According to r2SCAN, Ca4Nb2O9 in P-3c1, No. 165 has a unit cell volume of 402.9 Å³ and a number of atoms in the cell of 30.

At the r2SCAN level, α-iron disilicide shows a unit cell volume of 36.75 Å³, a number of formula units Z of 1 and a volume per atom of 12.25 Å³.

According to PBE, Al2LuO6Y in I-42m, No. 121 has a unit cell volume (Z = 2) of 201.7 Å³.

According to r2SCAN, Sr(NH2)2 in I41/amd has a unit cell volume (28 atoms) of 329.6 Å³.

At the r²SCAN+U level, CrCu2F9 in P-3c1, No. 165 shows a unit cell volume of 265.0 Å³ and a number of formula units Z of 2.

At the PET-OMAD-S (machine-learned potential) level, Cd3Hg2SeTe4 in R3m, No. 160 shows a unit cell volume (hexagonal axes, 30 atoms) of 994.7 Å³.

According to r²SCAN+rVV10, MgCrO4·5H2O in P-1, No. 2 has a unit cell volume of 368.8 Å³ and a number of formula units Z of 2.

According to PBEsol, InK2Te4Tl in I-42m, No. 121 has a unit cell volume of 535.4 Å³ and a number of atoms in the cell of 16.

According to PBEsol, AlAs4B3Ga4N4 in P3m1, No. 156 has a unit cell volume of 218.7 Å³ and a number of formula units Z of 1.

At the r2SCAN level, LuP3O9 in C2221 shows a unit cell volume of 638.6 Å³ and a number of atoms in the cell of 52.

According to MACE-MPA-0 (machine-learned potential), Ga2S3 in R-3c has a unit cell volume (hexagonal axes, Z = 6) of 565.3 Å³ and a volume per atom of 18.84 Å³.

According to r²SCAN+rVV10, YGeI in P-3m1 has a unit cell volume of 176.3 Å³ and a number of formula units Z of 2.

According to r²SCAN+rVV10, AgBa2CuP2 in P-6m2, No. 187 has a unit cell volume of 147.0 Å³ and a number of atoms in the cell of 6.

According to r²SCAN+U, CrLiMnO4 in P3_121, No. 152 has a unit cell volume (Z = 6) of 412.9 Å³.

According to SCAN, NO2PbTa in P4/mmm, No. 123 has a unit cell volume (Z = 1) of 66.22 Å³.

According to PBEsol, C2Co3Mg2Ni3 in P-4m2, No. 115 has a unit cell volume of 105.2 Å³ and a number of formula units Z of 1.

At the r²SCAN+rVV10 level, NiSbSi2 in R-3m, No. 166 shows a unit cell volume (hexagonal axes) of 1737 Å³ and a number of atoms in the cell of 96.

At the r²SCAN+rVV10 level, AsCaNa in Pnma, No. 62 shows a unit cell volume of 289.4 Å³, a number of formula units Z of 4 and a volume per atom of 24.12 Å³.

At the HSE06 level, Nb2O4Sr in Pbcm, No. 57 shows a unit cell volume of 372.4 Å³ and a number of atoms in the cell of 28.

At the r²SCAN+U level, Cs2HfMo3O12 in R32, No. 155 shows a unit cell volume (hexagonal axes, Z = 3) of 866.2 Å³.

At the HSE06 level, Au2Cu2SbSn in I4mm, No. 107 shows a unit cell volume of 222.3 Å³ and a number of formula units Z of 2.

At the r2SCAN level, YGa2Sn in P4/mmm shows a unit cell volume of 85.64 Å³, a number of formula units Z of 1 and a volume per atom of 21.41 Å³.

At the SevenNet-l3i5+D3(BJ) (machine-learned potential) level, Ag4OS in P-43m, No. 215 shows a unit cell volume (6 atoms) of 130.1 Å³ and a volume per atom of 21.69 Å³.

At the LDA level, GaGeNa in P6_3/mmc, No. 194 shows a unit cell volume of 133.5 Å³ and a number of formula units Z of 2.

According to r2SCAN, BN3Ti6 in P2_1/m, No. 11 has a unit cell volume (Z = 2) of 227.8 Å³ and a volume per atom of 11.39 Å³.

At the PBEsol level, ZnSe (zinc selenide) in P6_3mc, No. 186 shows a unit cell volume of 359.2 Å³ and a number of formula units Z of 8.

At the r2SCAN level, Ag2Sn2Sr in I4/mmm, No. 139 shows a unit cell volume (10 atoms) of 256.3 Å³.

At the PBEsol level, cubic dicalcium stannide in Fm-3m, No. 225 shows a unit cell volume (Z = 4) of 416.6 Å³.

According to r2SCAN, BaBiO6Pd in P312, No. 149 has a unit cell volume (Z = 1) of 146.5 Å³.

According to PBE, Hf7Mg2Os3Rh6 in P-3m1, No. 164 has a unit cell volume (18 atoms) of 305.8 Å³.

According to r2SCAN, AlIn4LiS8 in F-43m, No. 216 has a unit cell volume (Z = 4) of 1207 Å³.

At the HSE06 level, MgSiN2 (magnesium silicon nitride) in R-3m, No. 166 shows a unit cell volume (hexagonal axes) of 99.84 Å³ and a number of formula units Z of 3.